Calculated properties

* Li<sub>6</sub>NiCl<sub>8</sub> [Fm-3m]: r2SCAN+rVV10 unit-cell volume (60 atoms) 1035 Å³
* HfZrS<sub>4</sub> [C2/c]: rev-vdW-DF2 cell volume 532.2 Å³, number of formula units Z 4
* AgB [R-3m]: LDA cell volume V (hexagonal axes) 138.4 Å³, number of atoms in the cell 12
* orthorhombic SrBi<sub>4</sub>Ti<sub>4</sub>O<sub>15</sub>: r²SCAN volume of the unit cell (Z = 4) 1227 Å³, volume per atom 12.78 Å³